DFT results

1. Fe2O3 (Imma): r²SCAN linear response, Monte Carlo linear-response Curie temperature TC 966 K; vs experiment: Fe2O3 (γ, inverse spinel, Fd-3m): Curie temperature 675 °C (powder)
2. Pt3Ni3Co2Fe (C2, No. 5), transition: Curie: r²SCAN linear response, Monte Carlo linear-response Curie temperature TC 1158 K